Computed values

Within r²SCAN+rVV10 with HSE06 band edges, a cubic ZrB12 (110) contact on rhombohedral Ga7Te10 (01-12) (remark: this method failed a lab check: a barrier's change between two metals on one substrate) is found to have an electron barrier of 0.74 eV and a hole barrier of 0.74 eV.
As measured, SnO2 (rutile, P42/mnm) has a surface electron affinity of 4.5 eV (approximate, from conduction band minimum versus vacuum). Within DFT-r2SCAN, a (101) slab of rutile SnO2 (8.0-Å-thick slab) is found to have a surface electron affinity of 6.2 eV.
Within DFT-r2SCAN, BaSr3Ca4 (space group Pmn21) is found to have a calculated band gap of 0.0 eV.
Within r²SCAN+SOC, orthorhombic CuMnSnSe4 (space group Imma) is found to have an orbital moments (spins along c, Cu) of 0.007 μB and an orbital moments (spins along a, Cu) of 0.005 μB.
cubic TiTa15 (space group Pm-3m) was studied in DFT-PBEsol, where its bulk modulus equals 200 GPa.
N-type carriers in rhombohedral SrTa2O3(PO4)2 (space group R-3m) was studied in HSE06+SOC, where its Seebeck coefficient at 300 K (doping 1e+18 per cm³) equals -498 μV/K, its Seebeck coefficient at 300 K (doping 1e+19 per cm³) equals -302 μV/K, its Seebeck coefficient at 300 K (doping 1e+20 per cm³) equals -125 μV/K and its Seebeck coefficient at 300 K (doping 1e+21 per cm³) equals -76 μV/K.
Within TASK, FeOCl (space group Pmmn) (on the r2SCAN+U+rVV10 structure) is found to have a calculated least direct gap of 1.98 eV.
tetragonal Y3Cu2In (space group P4/mmm) was studied in DFT-r2SCAN, where its elastic constant (C11) equals 109 GPa, its elastic constant (C12) equals 42.3 GPa, its elastic constant (C13) equals 55.9 GPa, its elastic constant (C33) equals 105 GPa, its elastic constant (C44) equals 41.2 GPa and its elastic constant (C66) equals 37.2 GPa.